r2SCAN gives monoclinic Ni3Pt2Si2 (C2/m, #12) a shear modulus of 68.4 GPa, a Young's modulus of 186 GPa, a Poisson ratio of 0.36, a density of 12 g/cm³, a hydrostatic bulk modulus of 221 GPa and a universal anisotropy index of 0.43.
r2SCAN gives orthorhombic Fe2PdPt (Cmmm, #65) an interband ε2 (3 eV) of 15 and an interband ε2 (5 eV) of 6.6.
r2SCAN predicts that Yb2Cu2In (P4/mbm) has an electrons per atom (filled shells, In 5s) of 1.0, a band centre from the Fermi level (filled shells, In 5s) of -5.69 eV, an electrons per atom (filled shells, In 5p) of 2.2 and a band centre from the Fermi level (filled shells, In 5p) of -2.11 eV.
first-order quasi-harmonic phonons in HSE06 (with r²SCAN's k-mesh correction) gives rock-salt hafnium monocarbide (Fm-3m, #225) a volume at 300 K with vibrations by HSE06 of 12.59 Å³ per atom and a share of the positive part of the expansion at 300 K that modes with a negative Grüneisen parameter cancel, by HSE06 of 0.00 %.
r²SCAN+rVV10 predicts that the R-3m Bi2Te2Se(0001)/P-4m2 Si3Ge(112) [diamond structure (110)] interface has a work of separation of 0.477 J/m², a shortest distance across of 2.59 Å and an interface dipole of -0.230 eV.
r²SCAN+U predicts that TbNi(SO4)(OH)3 (Pnma) has a bulk modulus of 83 GPa.
r2SCAN gives MgBeZn2Se4 (R3m) a lowest optical phonon at the zone centre (negative if imaginary) of 43.91 cm⁻¹.
r²SCANh predicts that cubic MnGa4 (Im-3m, #229) (remark: in its own antiferromagnetic order) has a net magnetic moment of 0.0 μB per atom.
HSE06 + spin-orbit coupling predicts that holes in monoclinic Ba3SrMg4F16 (Cm, #8) (remark: The holes are so heavy that they may hop rather than move in bands, which the calculation assumes) has a highest power factor over relaxation time (300 K) of 3.9 ×10¹⁰ W/(m K² s), a highest power factor over relaxation time (600 K) of 5.0 ×10¹⁰ W/(m K² s) and a highest power factor over relaxation time (900 K) of 5.5 ×10¹⁰ W/(m K² s).
r²SCAN+rVV10 predicts that SrAu2F12 (P-4m2) has a formation energy of -1.7 eV per atom.
r2SCAN gives cubic TiMoFe4 (F-43m, #216) a states at the Fermi level of 1.00 per eV per atom.
r²SCAN + spin-orbit coupling predicts that orthorhombic ZnBeSe2 (Pmc21, #26) has a valence split off energy of 0.40 eV, a valence spin splitting of 0.00 meV, a valence spin splitting coefficient α of 0.14 eV Å, a conduction spin splitting of 0.00 meV and a conduction spin splitting coefficient α of 0.06 eV Å.
r2SCAN predicts that MgSn(PO4)2 (C2/m) has a highest phonon frequency of 1283 cm-1, a highest longitudinal phonon frequency at gamma of 1283 cm-1, a mean phonon frequency of 504 cm-1, a Debye temperature of the mean phonon frequency of 968 K, a widest phonon gap of 198 cm-1 and a zero point energy of 93.8 meV/atom.
r2SCAN gives monoclinic GdO2 (C2/m, #12) a gap slope with pressure of 13.4 meV/GPa, a calculated gap slope with log volume of -2.00 eV, a calculated least direct gap slope with log volume of -3.84 eV, a log moment slope with log volume of 0.02 and a hydrostatic bulk modulus of 149 GPa.
r2SCAN gives orthorhombic La2Pt4Al5 (Fmmm, #69) an elastic constant (C11) of 199 GPa, an elastic constant (C12) of 80.8 GPa, an elastic constant (C13) of 102 GPa, an elastic constant (C22) of 160 GPa, an elastic constant (C23) of 101 GPa and an elastic constant (C33) of 200 GPa.
r2SCAN gives cubic YCu3Ru4O12 (Im-3, #204) a bulk modulus of 241 GPa.